rhombohedral Dy$_2$S$_3$ (No. 167) | r2SCAN with independent particles and G0W0's gap, at 589 nm (remark: 4f levels left out) | birefringence at 589 nm, if that lies below the direct gap 0.036 | refractive index at 589 nm, if that lies below the direct gap 2.35